Q: What does PBEsol+SOC give for UOSe [P4/nmm]?
A: The total magnetic moment is 1.55 μB per formula unit.

Q: What does r2SCAN+rVV10 give for As₂SSr₄ [I-42d]?
A: The total magnetic moment is 0.00 μB per formula unit.

Q: What does r2SCAN meta-GGA give for perovskite ErLaO₃ (remark: 4f moments left out)?
A: The total magnetic moment is 0.00 μB per formula unit.

Task: estimate the DFT (PBE) result for Ni2MnGa [I4/mmm].
Answer: total magnetic moment 4.08 μB per formula unit